Calculated properties

According to DFT (LDA), MoO$_{3}$ [Cmcm] has a unit cell volume (16 atoms) of 190.2 Å³.
At the DFT (r2SCAN) level, CaMnSi2 [Cmcm] shows a volume of the unit cell (16 atoms) of 294.1 Å³.
According to DFT (r2SCAN), Y$_{4}$Te$_{3}$Se$_{4}$ [C2/m] has a cell volume (Z = 2) of 662.5 Å³ and a volume per atom of 30.11 Å³.
According to DFT-PBEsol, MnCo [Amm2] has a volume of the conventional unit cell of 40.24 Å³ and a number of formula units Z of 2.
At the DFT (r2SCAN) level, KSrBi [P4/nmm] shows a unit cell volume of 276.7 Å³, a number of formula units Z of 2 and a volume per atom of 46.12 Å³.
According to DFT-PBEsol, La$_{3}$Ag$_{2}$Zn [P4/mmm] has a conventional cell volume of 155.7 Å³ and a number of atoms in the cell of 6.
At the DFT-PBEsol level, AgZn$_{2}$InSe$_{4}$ [I-42m] shows a conventional cell volume (16 atoms) of 395.2 Å³ and a volume per atom of 24.70 Å³.
According to DFT (LDA), ordered TiSi$_{0.5}$Ge$_{0.5}$O$_{4}$ [I-4m2] has a volume of the unit cell of 236.9 Å³, a number of atoms in the cell of 24 and a volume per atom of 9.871 Å³.
According to MACE-MPA-0 (machine-learned potential), Sc$_{4}$PdAg$_{2}$Ga [R-3m] has a unit-cell volume (hexagonal axes) of 468.7 Å³ and a number of formula units Z of 3.
At the r2SCAN+D3(BJ) level, La2YScO6 [R3] shows a cell volume V (hexagonal axes, 30 atoms) of 450.8 Å³.
At the DFT (LDA) level, Ti$_{2}$AlC MAX phase shows a cell volume V (Z = 2) of 106.2 Å³.
According to PET-OMat-S (machine-learned potential), fcc Al has a cell volume of 65.71 Å³, a number of atoms in the cell of 4 and a volume per atom of 16.43 Å³.
At the DFT (r2SCAN) level, MgZnS2 [I-42d] shows a volume of the conventional unit cell of 337.8 Å³ and a number of atoms in the cell of 16.
According to DFT (r2SCAN), Ca$_{3}$BN$_{4}$ [P4/mmm] has a cell volume V (Z = 1) of 113.1 Å³ and a volume per atom of 14.14 Å³.
According to DFT (r2SCAN), Mg4ZnO5 [C2/m] has a conventional cell volume of 187.6 Å³ and a number of formula units Z of 2.
At the PET-OMat-S (machine-learned potential) level, Pt$_{3}$Te$_{2}$ [Cmcm] shows a unit cell volume of 412.4 Å³ and a number of formula units Z of 4.
According to LAK, cubic perovskite LiBaH$_{3}$ has a unit cell volume of 66.69 Å³ and a number of atoms in the cell of 5.
According to BEEF-vdW, rock-salt LaS [Fm-3m] has a unit-cell volume (Z = 4) of 206.2 Å³.
At the GFN1-xTB (tight binding) level, ordered WS$_{1.5}$Se$_{0.5}$ [P3m1] shows a unit cell volume of 104.6 Å³ and a number of atoms in the cell of 6.
At the EAM (force field) level, Au$_{5}$Cu [P-62m] shows a volume of the unit cell of 97.27 Å³ and a number of atoms in the cell of 6.
According to PET-OMat-S (machine-learned potential), SbAl$_{3}$N$_{4}$ [Cm] has a volume of the unit cell (16 atoms) of 234.3 Å³ and a volume per atom of 14.64 Å³.
At the DFT (r2SCAN) level, Ba$_{4}$Bi$_{3}$SnO$_{12}$ [Im-3m] shows a volume of the conventional unit cell of 641.2 Å³ and a number of formula units Z of 2.
At the SevenNet-0 (machine-learned potential) level, Ta$_{2}$NbWGe$_{2}$Si$_{6}$ [I4mm] shows a volume of the conventional unit cell of 361.8 Å³, a number of formula units Z of 2 and a volume per atom of 15.08 Å³.
According to DFT (r2SCAN), Ca$_{2}$SnS$_{3}$ [P-3m1] has a volume of the unit cell of 143.2 Å³ and a number of atoms in the cell of 6.